Simulation summary

wurtzite InAs (space group P6₃mc) (-0.8% uniaxial strain along [0001]) was studied in PET-MAD-S 1.6+D3(BJ) (machine-learned potential), where its lowest Γ-point phonon frequency excluding acoustic modes (imaginary reported as negative) equals 45.40 cm^-1.
Within rev-vdW-DF2, Sb₂Se₃ (space group P3̄m1) is found to have a lowest Γ-point phonon frequency excluding acoustic modes (imaginary reported as negative) of 52.68 cm^-1.
Li2Ba2PAs (space group P-6m2) was studied in MACE-MPA-0 (machine-learned potential), where its lowest Γ-point phonon frequency excluding acoustic modes (imaginary reported as negative) equals 62.44 cm^-1.
Mg2PtRhCu4 (space group I4/mmm) was studied in SevenNet-l3i5 (machine-learned potential), where its lowest Γ-point phonon frequency excluding acoustic modes (imaginary reported as negative) equals 53.00 cm^-1.
Within HSE06 hybrid DFT, NaGaAs (space group C2/m) (at 3 GPa) is found to have a lowest Γ-point phonon frequency excluding acoustic modes (imaginary reported as negative) of 83.22 cm^-1.
PtS6F2 (space group C2/m) was studied in rVV10, where its lowest Γ-point phonon frequency excluding acoustic modes (imaginary reported as negative) equals 49.86 cm^-1.
Ta₄Ti₂C₃ (space group P31m) was studied in DFT (PBEsol), where its lowest Γ-point phonon frequency excluding acoustic modes (imaginary reported as negative) equals 130.8 cm^-1.
Within DFT (PBEsol), Ti4NO (space group I41md) is found to have a lowest Γ-point phonon frequency excluding acoustic modes (imaginary reported as negative) of 45.46 cm^-1.
Within r2SCAN meta-GGA, BaSb (space group P6̄m2) is found to have a lowest Γ-point phonon frequency excluding acoustic modes (imaginary reported as negative) of 79.44 cm^-1.
SrZnO₂ (space group R3̄m) was studied in PET-OMAD-S (machine-learned potential), where its lowest Γ-point phonon frequency excluding acoustic modes (imaginary reported as negative) equals 128.8 cm^-1.
MgAg₂SiSSe₃ (space group Cm) was studied in DFT (PBEsol), where its lowest Γ-point phonon frequency excluding acoustic modes (imaginary reported as negative) equals 36.24 cm^-1.
Within DFT-LDA, MnCo3 (space group Pm-3m) is found to have a lowest Γ-point phonon frequency excluding acoustic modes (imaginary reported as negative) of 233.7 cm^-1.
MgCN₂ (space group R3̄m) (+1% biaxial strain in the (11-20) plane) was studied in r2SCAN meta-GGA, where its lowest Γ-point phonon frequency excluding acoustic modes (imaginary reported as negative) equals 252.2 cm^-1 and its κ_L perpendicular to c at room temperature equals 23.03 W m⁻¹ K⁻¹.
Within r2SCAN meta-GGA, Lu₂CuO₄ (space group Cmce) (on the lattice of La2CuO4) is found to have a lowest Γ-point phonon frequency excluding acoustic modes (imaginary reported as negative) of -191.9 cm^-1.
Within DFT (PBEsol), CdHg2ZnTe4 (space group R3m) is found to have a lowest Γ-point phonon frequency excluding acoustic modes (imaginary reported as negative) of 19.04 cm^-1.
Within r2SCAN meta-GGA, Ni₅In (space group P6̄2m) (remark: doubtful: the result may have an error that comes from the set-up or the analysis) is found to have a lowest Γ-point phonon frequency excluding acoustic modes (imaginary reported as negative) of -120.5 cm^-1.
Within r2SCAN meta-GGA, MgCd₂HgTe₄ (space group P4̄2m) is found to have a lowest Γ-point phonon frequency excluding acoustic modes (imaginary reported as negative) of 24.77 cm^-1.
Within HSE06 hybrid DFT, BaLaZn₂Si₂ (space group P3̄m1) is found to have a lowest Γ-point phonon frequency excluding acoustic modes (imaginary reported as negative) of 73.02 cm^-1.
Within SevenNet-l3i5 (machine-learned potential), Ti₃Ir₂NiInAl₂ (space group Amm2) is found to have a lowest Γ-point phonon frequency excluding acoustic modes (imaginary reported as negative) of 64.55 cm^-1.
Within DFT (PBEsol), Ca₂CdSeO₆ (space group R3) (on the lattice of Ca2CdTeO6) is found to have a lowest Γ-point phonon frequency excluding acoustic modes (imaginary reported as negative) of 88.60 cm^-1, an average ε_∞ of 4.828 and a long-wavelength refractive index n_∞ averaged over polarisation directions of 2.197.
Within HSE06 hybrid DFT, EuCuSF (space group P4/nmm) is found to have a lowest Γ-point phonon frequency excluding acoustic modes (imaginary reported as negative) of 66.32 cm^-1.
Within PET-OMat-S (machine-learned potential), Sn₄CdTe₅ (space group I4) (on the lattice of Sn4GeTe5) is found to have a lowest Γ-point phonon frequency excluding acoustic modes (imaginary reported as negative) of -31.35 cm^-1.
V₂GaC (space group R3̄m) was studied in PET-OMat-S (machine-learned potential), where its lowest Γ-point phonon frequency excluding acoustic modes (imaginary reported as negative) equals 128.9 cm^-1.
Cs₃RbS₂ (space group P4̄m2) was studied in PET-MAD-S 1.6 (machine-learned potential), where its lowest Γ-point phonon frequency excluding acoustic modes (imaginary reported as negative) equals 37.97 cm^-1.